Calculated properties

r2SCAN+rVV10 run on LiEuPSe4 (space group Ama2) finished: effective mass of electrons along the crystallographic a axis = 0.80 m₀, me* along b = 0.89 m₀, c-axis electron effective mass = 1.1 m₀